r²SCAN+rVV10 with HSE06 band edges run on W0.5Mo0.5Se2/HfSe2 bilayer finished: electron barrier from the lower sheet into the upper = 1.04 eV
r²SCAN+rVV10 run on FeAl3Si2(001) with a Pb(111) overlayer finished: work of separation = 1.60 J/m², shortest distance across = 2.85 Å, contact potential = -1.05 eV
PBEsol run on (111)-oriented CoCu2 surface (Fm-3m), 15.6 Å thick finished: mean distance to the nearest neighbour = 2.331 Å, distance between the film's outermost nuclei = 13.61 Å, shortest distance between two atoms = 2.270 Å
LAK run on ordered Sn0.4Si0.6 (Imma) (remark: doubtful: it includes the strain energy of another functional's geometry) finished: formation energy = 0.21 eV/atom
r²SCAN run on Sr(NO3)2 (Pa-3) finished: highest phonon frequency = 1480 cm-1, highest longitudinal phonon frequency at gamma = 1480 cm-1, mean phonon frequency = 543 cm-1, Debye temperature of the mean phonon frequency = 1041 K, widest phonon gap = 516 cm-1, zero point energy = 101.0 meV/atom [experiment: Debye temperature = 211 K (from elastic constants, NO3 counted as one unit)]
r²SCAN run on NaMgAs (P4/nmm) finished: vibrational free energy (50 K) = 31 meV/atom, vibrational free energy (100 K) = 27 meV/atom, vibrational free energy (200 K) = 8 meV/atom, vibrational free energy (298 K) = -22 meV/atom, vibrational free energy (600 K) = -157 meV/atom, vibrational free energy (1000 K) = -395 meV/atom
r²SCAN shifted to the HSE06 gap run on Rb2CePd3F12 (R-3m) finished: refractive index at long wavelengths = 1.67, electronic permittivity = 2.79, refractive index at 589 nm = 1.72, birefringence at long wavelengths = 0.183, birefringence at 589 nm = 0.229, Abbe number = 15
r²SCAN+rVV10 run on Sc3HfBi4 (Cmmm) finished: interband ε2 (3 eV) = 17, interband ε2 (5 eV) = 8.1